Simulation summary

Within r2SCAN+U+rVV10, CrHI4 in C2/c is found to have a total spin moment of 3.0 μB per formula unit.
ZnAlON in Pca21 was studied in HSE06 hybrid DFT, where its magnetic moment per formula unit equals 0.00 μB.
AsNb<sub>3</sub> in P4<sub>2</sub>/n was studied in r2SCAN meta-GGA, where its total magnetic moment per formula unit equals 0.00 μB.
Co<sub>6</sub>FeNiPd<sub>2</sub> in Amm2 was studied in HSE06 hybrid DFT (remark: another spin order may be lower), where its total magnetic moment equals 15.95 μB per formula unit.
H<sub>5</sub>Ti<sub>2</sub> in P4/mmm was studied in r2SCAN meta-GGA, where its net magnetisation equals 0.00 μB per formula unit.
SnS in P4/nmm was studied in DFT (PBE), where its total spin moment per formula unit equals 0.00 μB.
Fe<sub>2</sub>Mo<sub>3</sub>N in P4<sub>1</sub>32 was studied in r2SCAN meta-GGA, where its magnetic moment equals 4.93 μB/formula unit.
FeCo2Ni in P4mm was studied in r2SCAN meta-GGA (remark: another spin order may be lower), where its total spin moment equals 7.02 μB/formula unit.
Within DFT (PBEsol), NiAs-type CrTe in P63/mmc is found to have a magnetic moment of 3.40 μB/formula unit.
Within r2SCAN meta-GGA, CaLaGe3 in Fmmm is found to have a magnetic moment of 0.00 μB per formula unit.
Within r2SCAN meta-GGA, NiSiTi in P-62m (remark: the magnetic order is undecided) is found to have a net magnetic moment of 0.15 μB per formula unit.
Fe<sub>2</sub>IrO<sub>6</sub> in P4<sub>2</sub>/mnm was studied in r2SCAN meta-GGA (remark: the magnetic order is undecided), where its total spin moment per formula unit equals 0.00 μB.